At the r2SCAN meta-GGA level, LiInAs2O7 (C2) shows a total magnetic moment of 0.00 μB/formula unit. At the DFT (PBEsol) level, BaMnFeP2O8 (R3) (remark: not the ground state; doubtful: two programs disagree under PBEsol) shows a magnetic moment of 9.00 μB per formula unit.